According to r2SCAN, monoclinic Ba₂Ru₃O₁₀ (barium ruthenium oxide) in C2/m has a minimum Ru–O interatomic distance of 1.80 angstrom and a minimum Ba–O interatomic distance of 2.67 angstrom.
At the r2SCAN+U level, triclinic Mn₂FeV₃(PO₄)₆ in P1 shows an average volume per atom of 12.2 Å³/atom.
According to r2SCAN, cubic Ba₄CaTa₃O₁₂ (barium calcium tantalum oxide) in Im-3m has a bare Drude plasma energy of 2.16 eV, a lowest plasmon energy of 1.04 eV, a width of the transparent window on the high-energy side of the plasmon of 3.38 eV, a fraction of incident sunlight absorbed by an opaque specimen of 81 %, a daylight transmittance of a 10 nm film of 96 % and a ⟨ε_2^inter⟩ (800–2500 nm) of 0.08.
At the r2SCAN level, monoclinic LaCrO₄ (lanthanum chromate(V)) in C2/c (in the LaMoO₄ lattice) shows a magnetic moment of 0.17 μB/atom.
At the r2SCAN+U level, Cs3Co2F9 in C2/c shows a phonon free energy at 50 K of 40 meV per atom, a phonon free energy at 100 K of 35 meV per atom, a phonon free energy at 200 K of 16 meV per atom, a phonon free energy at 298 K of -13 meV per atom, a phonon free energy at 600 K of -143 meV per atom and a phonon free energy at 1000 K of -373 meV per atom.
According to r2SCAN+U, rhombohedral CsBe₂MoF₈ (cesium beryllium molybdenum fluoride) in R-3 has a mean combined spin moment of each Mo atom and the polarization it induces of 3 μ_B.
At the r2SCAN, of the electrons alone, at long wavelengths level, LiAl2Ti2NbO10 in Amm2 shows a birefringence δ of 0.108 and a refraction index of 2.041.
According to r2SCAN, ThOS in P4/nmm (at 600 K) has an a-axis phonon thermal conductivity κ_ph of 5.7 W/m·K, a LTC along the b-axis of 5.7 W/m·K and a κ_L along c of 3.3 W/m·K.